GaAl3PAs3 (space group Cm, No. 8)
functional: PBEsol+D3(BJ)
remark: doubtful: it includes the strain energy of another functional's geometry
heat of formation: -0.36 eV/atom

ordered SrSe0.5Te0.5 (space group P4/mmm, No. 123)
functional: RPA@r2SCAN
heat of formation: -2.16 eV/atom

CoPd3Ni4 (space group I4/mmm, No. 139)
functional: PBEsol
lowest optical-branch frequency at the BZ center (negative for an imaginary mode): 116.5 cm-1

TcH2Br6 (space group C2/c)
functional: r2SCAN+rVV10
magnetic moment: 0.00 μB/atom